MoAl in Pmma / r2SCAN / lowest zone-centre optic mode frequency (negative when imaginary) 25.03 1/cm
Hg2Cd4S3TeSe2 in Cm, monoclinic, biaxially strained by -2.4% in the (001) plane / r2SCAN / lowest zone-centre optic mode frequency (negative when imaginary) 18.07 1/cm
Ir3Rb2CsSe6 in Cm, monoclinic / r2SCAN / lowest zone-centre optic mode frequency (negative when imaginary) 64.59 1/cm
InHgBi2P2 in Pm / PET-OMat-S (machine-learned potential) / lowest zone-centre optic mode frequency (negative when imaginary) 37.34 1/cm
D022 TaAl3 in I4/mmm / PET-OMat-S (machine-learned potential) / lowest zone-centre optic mode frequency (negative when imaginary) 165.9 1/cm
RbClF in I4/mmm, tetragonal / vdW-DF-cx / lowest zone-centre optic mode frequency (negative when imaginary) 47.13 1/cm
Ag2La2O5 in C2/m, monoclinic, biaxially strained by -1.5% in the (100) plane / r2SCAN / lowest zone-centre optic mode frequency (negative when imaginary) 66.91 1/cm
Rh4Ti in I4/mmm, tetragonal, cell parameters taken from CrRh4 / MACE-MPA-0 (machine-learned potential) / lowest zone-centre optic mode frequency (negative when imaginary) 88.73 1/cm